orthorhombic CaCoO8Te2 (Cmmm); r²SCAN+U; effective hole mass along the crystallographic c axis: 2.6 mₑ; hole mass along the b-axis: 9.0 mₑ; a-axis hole mass mh,a: 10 mₑ